{"compound": "O5 V1 Y2", "space_group": "C2/c, no. 15", "method": "r²SCAN+U", "cell volume V (64 atoms) [Å³]": 898.6}
{"compound": "anti-ReO3 tricopper nitride", "method": "SevenNet-0 (machine-learned potential)", "volume of the unit cell [Å³]": 55.52, "number of atoms in the cell": 4}